DFT results

| Compound | Space group | Method | Result |
|---|---|---|---|
| monoclinic Fe₄OF₇ | Cm | r²SCAN+U | Curie Weiss temperature -379 K; magnon bandwidth 52 meV |
| monoclinic rubidium cerium cobalt oxide RbCeCoO₄ | P2₁/m | r²SCAN+U | Curie Weiss temperature -11 K |
| orthorhombic silver palladium platinum oxide AgPdPt₂O₆ | Cmmm | r2SCAN | Curie Weiss temperature 102 K |
| Ca2OsIO6 | C2/m | r2SCAN | Curie Weiss temperature -66 K |